Computed values

We ran HSE06 with spin-orbit coupling on monoclinic HfO2 [P21/c] and found that its HSE06+SOC band gap is 5.68 eV and its topological bandgap Eg,topo (HSE06) is 0.00 eV.